First-principles data

Crystal & Symmetry & Method & Result \\
\hline
MgSr$_{2}$BaTe$_{4}$ & P2/m & PBEsol & unit cell volume 281.2 Å³; number of formula units Z 1; volume per atom 35.15 Å³ \\
Na12Sr2Ca(CN2)9 & P-3m1 & r2SCAN & unit cell volume 565.7 Å³; number of atoms in the cell 42 \\